Calculated properties

Compound; Symmetry; Case; Theory; Remark; Result
calcium monophosphide (CaP); P-62m, no. 189; phosphorus vacancy defect, site 4h at 1/3 2/3 0.2, in the growth that favours it most; r2SCAN with HSE06 band edges; further charges may be stable; defect formation energy of the +1 charge state for EF at the valence band edge 0.29 eV
γ-yttrium disilicate; -; substitutional arsenic on the silicon site, in the growth that favours it most; r2SCAN with HSE06 band edges; -; "defect formation energy of the +1 charge state for EF at the valence band edge -2.20 eV; defect formation energy of the 0 charge state for EF at the valence band edge 1.94 eV; defect formation energy of the -1 charge state for EF at the valence band edge 5.38 eV; defect formation energy of the -2 charge state for EF at the valence band edge 11.68 eV; defect formation energy of the -3 charge state for EF at the valence band edge 16.93 eV"
CuGeAsS; R3m, no. 160; substitutional magnesium on the copper site, in the growth that favours it most; r2SCAN with HSE06 band edges; -; "defect formation energy of the +1 charge state for EF at the valence band edge 0.61 eV; defect formation energy of the 0 charge state for EF at the valence band edge 0.98 eV"
K3Na2SnP3; Cmce; K vacancy, site 16g at 0.17 0.23 0.82, in the growth that favours it most; r2SCAN+rVV10 with HSE06 band edges; further charges may be stable; "defect formation energy of the 0 charge state for EF at the valence band edge 1.29 eV; defect formation energy of the -1 charge state for EF at the valence band edge 1.78 eV"